Nb10Ge7 (space group P-31m) by r²SCAN => phonon energy below which half of the resistivity at 77 K lies 14 meV
fluorite-type PtAl2 (space group Fm-3m) by PBEsol + SOC => phonon energy below which half of the resistivity at 77 K lies 9.9 meV
In4NiSr (space group #63) by r²SCAN => phonon energy below which half of the resistivity at 77 K lies 9.2 meV
hafnium dodecaboride (space group #225) by r²SCAN => phonon energy below which half of the resistivity at 77 K lies 5.8 meV
Ir2RhSc4 (space group #166) by PBEsol + SOC => phonon energy below which half of the resistivity at 77 K lies 13 meV
PdTeI (space group #131) by PBEsol + SOC => phonon energy below which half of the resistivity at 77 K lies 8.1 meV
Pd4Ho3Ge4 (space group #71) by r²SCAN => phonon energy below which half of the resistivity at 77 K lies 11 meV
Al5Cu5Ca2 (space group #47) by r²SCAN => phonon energy below which half of the resistivity at 77 K lies 14 meV
IrAuSn2 (space group P-3m1) by PBEsol + SOC => phonon energy below which half of the resistivity at 77 K lies 7.4 meV
ZnAu3Sr2Ge4 (space group #115) by PBEsol + SOC => phonon energy below which half of the resistivity at 77 K lies 7.1 meV